Calculated properties

GaO (gallium monoxide) (Pnnm) by r²SCAN+rVV10 -> volume of the unit cell (8 atoms) 111.0 Å³, volume per atom 13.87 Å³
Li6Ir2Zn (R-3m) by r²SCAN -> volume of the unit cell (hexagonal axes, 27 atoms) 359.9 Å³, volume per atom 13.33 Å³
C11H9Cl2N3O4 (P-1) by r²SCAN+rVV10 -> volume of the unit cell (58 atoms) 615.4 Å³, volume per atom 10.61 Å³
Sb1 Se4 Te1 (P2/m) by r²SCAN+D3(BJ) -> volume of the unit cell 161.1 Å³, number of formula units Z 1
Hf1 Se6 Sn1 Zr1 (P3m1) by r²SCAN+rVV10 -> volume of the unit cell (Z = 1) 232.3 Å³
WNi2Si2 (I4/mmm) by PBEsol -> volume of the unit cell 122.0 Å³, number of formula units Z 2
As1 Ca1 Rb1 (Pnma) by r²SCAN+rVV10 -> volume of the unit cell 376.9 Å³, number of formula units Z 4
Al1 Na1 Sn1 Te4 (I-4) by PET-OMat-S (machine-learned potential) -> volume of the unit cell (14 atoms) 543.9 Å³, volume per atom 38.85 Å³
K3 Si1 Te3 (C2/m) by r²SCAN+rVV10 -> volume of the unit cell 1024 Å³, number of formula units Z 4
CdMg2S2Se (Cm) by r²SCAN -> volume of the unit cell (Z = 2) 295.6 Å³
VZr2NbSi4 (Pmm2) by PBE -> volume of the unit cell 132.4 Å³, number of atoms in the cell 8
Cr1 Sc6 Te2 (P-62m) by r²SCAN -> volume of the unit cell 204.0 Å³, number of atoms in the cell 9, volume per atom 22.67 Å³
Bi1 Sb1 Te3 (R3m) by optB86b-vdW -> volume of the unit cell (hexagonal axes) 505.2 Å³, number of atoms in the cell 15
Zr3C2 (R-3m) by r²SCAN+SOC -> volume of the unit cell (hexagonal axes, 15 atoms) 235.8 Å³
ordered MgS0.25Se0.25Te0.5 (Pm) by MACE-MPA-0 (machine-learned potential) -> volume of the unit cell 237.7 Å³, number of atoms in the cell 8
C3 O1 Zr4 (Cmmm) by SevenNet-0 (machine-learned potential) -> volume of the unit cell 207.6 Å³, number of atoms in the cell 16